DFT results

We ran DFT (PBEsol) on hcp copper and found that its cell volume (2 atoms) is 22.73 Å³.
When VAu₂ intermetallic (Cmcm) is calculated with HSE06 hybrid DFT, the cell volume is 204.0 Å³, the number of atoms in the cell is 12 and the volume per atom is 17.00 Å³.
We ran optB88-vdW on the lanthanum silver silicide La₂AgSi₃ (P-6m2) and found that its cell volume is 139.1 Å³, its number of formula units Z is 1 and its volume per atom is 23.19 Å³.
We ran r2SCAN meta-GGA on Cu3Au-type MnPt₃ and found that its cell volume (Z = 1) is 59.87 Å³ and its volume per atom is 14.97 Å³.
When Y₃BN₃F₃ (P6₃/m) is calculated with r2SCAN meta-GGA, the cell volume (Z = 2) is 248.2 Å³.
When ThSe2 (P-62m) is calculated with r2SCAN meta-GGA, the cell volume (9 atoms) is 230.3 Å³ and the volume per atom is 25.59 Å³.
When MnGaGe (Fmmm) is calculated with HSE06 hybrid DFT (remark: doubtful), the cell volume (24 atoms) is 414.7 Å³.
When Ca₃Pd₇Cu₂ intermetallic (R-3m) is calculated with r2SCAN meta-GGA, the cell volume (hexagonal axes) is 640.1 Å³, the number of atoms in the cell is 36 and the volume per atom is 17.78 Å³.
When Co(H₂PO₂)Cl·H₂O (Pbca) is calculated with r2SCAN meta-GGA, the cell volume is 924.8 Å³ and the number of formula units Z is 8.
We ran r²SCAN+rVV10 on the potassium zinc arsenide K₄ZnAs₂ (R-3m) and found that its cell volume (hexagonal axes) is 748.9 Å³ and its number of formula units Z is 3.
When SiGe (P6₃/mmc) is calculated with PET-OMat-S (machine-learned potential) (remark: doubtful: it relaxed to a cell whose proportions differ from the given one's by over 8%), the cell volume is 73.69 Å³ and the number of formula units Z is 2.
We ran PBE+U on the europium nickel boride Eu₃Ni₇B₂ (P-6m2) and found that its cell volume (12 atoms) is 176.4 Å³.
We ran r2SCAN meta-GGA on Hf₂IrCuSn₂ intermetallic (I-42d) and found that its cell volume is 487.7 Å³ and its number of atoms in the cell is 24.
We ran DFT-LDA on In3AlN4 (P3m1) and found that its cell volume (8 atoms) is 111.0 Å³.
We ran r2SCAN meta-GGA on the yttrium copper hafnium oxide Y₂CuHfO₆ (Pmc2₁) and found that its cell volume (60 atoms) is 796.2 Å³ and its volume per atom is 13.27 Å³.
We ran r2SCAN meta-GGA on HfCuAl2 (C2/m) and found that its cell volume is 126.7 Å³, its number of atoms in the cell is 8 and its volume per atom is 15.84 Å³.
When Mg3ZnSe4 (P-43m) is calculated with r2SCAN meta-GGA, the cell volume (8 atoms) is 202.5 Å³.
We ran r2SCAN meta-GGA on the niobium gallium nitride Nb₃GaN (Cmcm) and found that its cell volume is 290.2 Å³, its number of formula units Z is 4 and its volume per atom is 14.51 Å³.
When rock-salt niobium monocarbide (Fm-3m) is calculated with PBE+D3, the cell volume is 88.08 Å³, the number of atoms in the cell is 8 and the volume per atom is 11.01 Å³.
When the thallium tantalum fluoride TlTaF₆ (P2/c) is calculated with r²SCANh, the cell volume (16 atoms) is 270.6 Å³.
We ran r2SCAN meta-GGA on Ba4MgZn (P4/mmm) and found that its cell volume (6 atoms) is 282.7 Å³.
When B2 ScCu (Pm-3m) is calculated with PET-OMAD-S (machine-learned potential), the cell volume is 33.06 Å³ and the number of formula units Z is 1.
When the sodium cerium manganese selenide Na₃CeMn₂Se₆ (C2/m) is calculated with r2SCAN meta-GGA, the cell volume (24 atoms) is 562.1 Å³.
When platinum dialuminide (I4/mmm) is calculated with DFT (PBE), the cell volume (6 atoms) is 92.01 Å³ and the volume per atom is 15.33 Å³.